{"formula": "hexagonal Mn₃CrO₈", "sg": "P6₃mc, #186", "xc": "r²SCAN+U", "net magnetic moment per f.u. [μB]": 11.00}
{"formula": "orthorhombic W₂Os₂Ir", "sg": "Cmcm, #63", "xc": "r²SCAN", "magnetic moment [μB per formula unit]": 0.00}
{"formula": "rhombohedral Cs₃AcF₆", "sg": "R3, #146", "xc": "r²SCAN", "total spin moment [μB/formula unit]": 0.00}
{"formula": "Ag3PO4", "sg": "Cmc21", "xc": "DFT-LDA", "total magnetic moment [μB/formula unit]": 0.00}
{"formula": "VNiIrPt", "sg": "Pmmm", "xc": "PBEsol+SOC", "magnetic moment [μB per formula unit]": 0.26}
{"formula": "Ac2Te3Cl", "sg": "P21/c", "xc": "r²SCAN+D4", "magnetic moment [μB/formula unit]": 0.00}
{"formula": "tetragonal Ta₂Co₂GaAs", "sg": "I4̄2d, #122", "xc": "r²SCAN", "total spin moment [μB per formula unit]": 0.00}
{"formula": "rhombohedral RbNaCr₂O₄", "sg": "R3̄m, #166", "xc": "r²SCAN+U", "total spin moment [μB/formula unit]": 0.00}